Calculated properties

InGaNAs [P3m1]; PET-OMat-S (machine-learned potential); unit-cell volume: 78.68 Å³; number of atoms in the cell: 4
tin monoarsenide (SnAs) [C2/m]; rVV10; unit-cell volume (Z = 12): 703.9 Å³; volume per atom: 29.33 Å³
Rh3AuAl4 [P4/mmm]; r2SCAN meta-GGA; unit-cell volume (8 atoms): 111.4 Å³
Rb2AuRhF6 [Fm-3m]; DFT (PBEsol); unit-cell volume (40 atoms): 655.5 Å³
B1 lead monotelluride; r2SCAN+rVV10; unit-cell volume: 273.5 Å³; number of formula units Z: 4
Zr3Au4Sn4 [P-43m]; r2SCAN meta-GGA; unit-cell volume (Z = 1): 267.1 Å³
SrMgZn2Si2 [C2/m]; PET-MAD-S 1.6 (machine-learned potential); unit-cell volume (Z = 2): 242.5 Å³
VMoW2O10 [Cm]; DFT (PBEsol); unit-cell volume: 357.4 Å³; number of formula units Z: 2
RuAl2 [Pnma]; PET-MAD-S 1.6 (machine-learned potential); unit-cell volume: 166.1 Å³; number of atoms in the cell: 12
MgZrRhIn [F-43m]; r2SCAN+SOC; unit-cell volume: 287.3 Å³; number of formula units Z: 4
strontium hafnium oxide (SrHfO3) [R-3]; HSE06 hybrid DFT; unit-cell volume (hexagonal axes): 444.6 Å³; number of atoms in the cell: 30
WMoTe4 [Pm]; PBE+D3(BJ); unit-cell volume: 293.8 Å³; number of formula units Z: 2; volume per atom: 24.48 Å³
HfZrTiSiO8 [I-4m2]; DFT (PBEsol); unit-cell volume: 276.0 Å³; number of formula units Z: 2
SrMg2Sn2 [I4/mmm]; r2SCAN meta-GGA; unit-cell volume: 281.6 Å³; number of formula units Z: 2
HfScN2 [P4/mmm]; PET-MAD-S 1.6 (machine-learned potential); unit-cell volume (4 atoms): 45.76 Å³; volume per atom: 11.44 Å³
NaLiHSiB3O8 [P21/c]; revPBE+D3; unit-cell volume: 598.2 Å³; number of atoms in the cell: 60
RbAgC2 [P4/mmm]; r2SCAN meta-GGA; unit-cell volume (Z = 1): 107.0 Å³; volume per atom: 26.76 Å³
inverse spinel magnesium thioindate [Imma]; r2SCAN meta-GGA; unit-cell volume: 623.0 Å³; number of atoms in the cell: 28
calcium nitride fluoride (Ca2NF) [P-3m1]; DFT (PBE); unit-cell volume (Z = 1): 64.52 Å³
LaYAl2O6 [P4/mmm]; DFT (PBEsol); unit-cell volume (Z = 1): 103.5 Å³; volume per atom: 10.35 Å³
W2SiP [P4mm]; r2SCAN meta-GGA; unit-cell volume: 55.56 Å³; number of atoms in the cell: 4
Sc2InSe [R-3m]; r2SCAN meta-GGA; unit-cell volume (hexagonal axes): 268.8 Å³; number of atoms in the cell: 12; volume per atom: 22.40 Å³
V5Te8 [C2/m]; r2SCAN meta-GGA; unit-cell volume: 659.4 Å³; number of atoms in the cell: 26; volume per atom: 25.36 Å³
RhPt2Zn [I4/mmm]; DFT (PBEsol); unit-cell volume: 113.7 Å³; number of atoms in the cell: 8